## KNaN (C2/m)
r2SCAN+rVV10 results
ΔE_hull: 33 meV/atom
atomisation energy per atom: 2.38 eV atom⁻¹
density of states at the Fermi energy: 0.34 per eV per atom
unenhanced Sommerfeld coefficient γ: 2.43 mJ/(mol K²)
density: 1.44 g/cm³

## LaMnNi3Al (P-6m2)
r2SCAN results
ΔE_hull: 58 meV/atom
atomisation energy per atom: 4.49 eV atom⁻¹
density of states at the Fermi energy: 0.55 per eV per atom
unenhanced Sommerfeld coefficient γ: 7.74 mJ/(mol K²)
density: 7.03 g/cm³

## BaSrAl4O8 (Imm2)
r2SCAN results
S_vib(50 K): 21 J/(mol K)
S_vib(100 K): 70 J/(mol K)
S_vib(200 K): 169 J/(mol K)
S_vib(298 K): 256 J/(mol K)
S_vib(600 K): 454 J/(mol K)
S_vib(1000 K): 620 J/(mol K)

## TiV7 (R-3m)
r2SCAN results
ΔE_hull: 28 meV/atom
atomisation energy per atom: 4.65 eV atom⁻¹
density of states at the Fermi energy: 1.36 per eV per atom
unenhanced Sommerfeld coefficient γ: 25.68 mJ/(mol K²)
density: 5.96 g/cm³

## potassium hexachloromanganate(IV) (K2MnCl6) (Fm-3m)
r2SCAN+U results
heat capacity Cv at 50 K: 90.9 J/(mol K)
heat capacity Cv at 100 K: 152.1 J/(mol K)
heat capacity Cv at 200 K: 198.0 J/(mol K)
heat capacity Cv at 298 K: 211.5 J/(mol K)
heat capacity Cv at 600 K: 221.4 J/(mol K)
heat capacity Cv at 1000 K: 223.2 J/(mol K)

## Sc3AlO6 (R-3)
r2SCAN, harmonic, at constant volume results
constant-volume heat capacity at 298 K (r2SCAN, harmonic approximation): 180 J/(mol K)

## Co2AlSi2 (P-3m1), (0001) in-plane biaxial strain of -3%
PBEsol+DMFT results
Sommerfeld constant: 3.435 mJ/(mol K²)

## Eu2TaN3 (Cmc21)
r2SCAN results
ΔE_hull: 0.0 meV/atom
atomisation energy per atom: 5.88 eV atom⁻¹
density of states at the Fermi energy: 0.07 per eV per atom
unenhanced Sommerfeld coefficient γ: 1.02 mJ/(mol K²)
density: 8.22 g/cm³
energy of formation including the spin-orbit interaction: -1.432 eV atom⁻¹

## amorphous Ge35Sb14Se29Te22
r2SCAN+rVV10 results
remark: a learned potential made the glass
vibrational entropy at 300 K: 5.27 k_B per atom
vibrational zero-point energy: 22.7 meV/atom

## Nb2MoSe2Te4 (P3m1)
PBEsol+DMFT results
Sommerfeld constant: 25.749 mJ/(mol K²)

## Ba4Mg3In (P4/mmm)
r2SCAN results
ΔE_hull: 55 meV/atom
atomisation energy per atom: 2.13 eV atom⁻¹
density of states at the Fermi energy: 0.76 per eV per atom
unenhanced Sommerfeld coefficient γ: 14.40 mJ/(mol K²)
density: 3.73 g/cm³

## K3Cd16 (P4/nnc)
r2SCAN results
ΔE_hull: 0.0 meV/atom
atomisation energy per atom: 1.16 eV atom⁻¹
density of states at the Fermi energy: 0.36 per eV per atom
unenhanced Sommerfeld coefficient γ: 16.0 mJ/(mol K²)
density: 6.55 g/cm³

## Ni3GaB (R-3m)
PBEsol+DMFT results
Sommerfeld constant: 6.395 mJ/(mol K²)

## a-Al–Mg–Sr–O (33.3 at.% Al, 5.8 at.% Mg, 2.5 at.% Sr and 58.3 at.% O)
r2SCAN+rVV10 results
remark: a learned potential made the glass
vibrational entropy at 300 K: 1.72 k_B per atom
vibrational zero-point energy: 87.0 meV/atom

## BaCo6As4 (I4/mmm)
PBEsol+DMFT results
Sommerfeld constant: 15.17 mJ/(mol K²)

## Ca3CuZn2 (Pnma)
r2SCAN results
ΔE_hull: 7 meV/atom
atomisation energy per atom: 2.38 eV atom⁻¹
density of states at the Fermi energy: 0.65 per eV per atom
unenhanced Sommerfeld coefficient γ: 9.24 mJ/(mol K²)
density: 3.38 g/cm³